Computed values

Compound; Symmetry; Method; Vibrational entropy S_vib at T = 50 K [J/(mol K)]; Vibrational entropy S_vib at T = 100 K [J/(mol K)]; Vibrational entropy S_vib at T = 200 K [J/(mol K)]; Vibrational entropy S_vib at T = 298 K [J/(mol K)]; Vibrational entropy S_vib at T = 600 K [J/(mol K)]; Vibrational entropy S_vib at T = 1000 K [J/(mol K)]
Ca4SbPO; #107; DFT-r2SCAN; 19.6; 69.3; 156.1; 217.0; 333.2; 421.4
CaFeSn(PO4)3; #161; r2SCAN+U; 22; 81; 205; 310; 553; 760
YbMgNiH4; #198; DFT-r2SCAN; 20.3; 46.2; 89.6; 123.9; 206.5; 282.1
β-cadmium oxalate (CdC2O4); -; DFT-r2SCAN; 12.6; 39.9; 88.2; 127.4; 214.2; 291.2